compound & space group & theory & modulus of elasticity in shear (isotropic) [GPa] & polycrystalline elastic modulus E [GPa] & Poisson coefficient ν in the isotropic approximation & C$_{11}$ [GPa] & C$_{12}$ [GPa] & C$_{13}$ [GPa] & experiment \\
\hline
hcp Gd & P63/mmc & B3LYP & 25.6 & 62.6 & 0.223 & 74.6 & 24.7 & 17.4 & shear modulus = 21.8 GPa (α, hcp, 300 K), Young's modulus = 57.3 GPa, Poisson's ratio = 0.259 (hcp, 300 K), C11 = 67.8 GPa (hexagonal, single crystal, 298 K), C12 = 25 GPa (hcp, single crystal, 298 K), C13 = 21.3 GPa (α, hcp, single crystal, 298 K, adiabatic) \\
CeCu2Si2 & I4/mmm & RPBE & 70.7 & 173 & 0.224 & 194 & 43.2 & 72.5 & - \\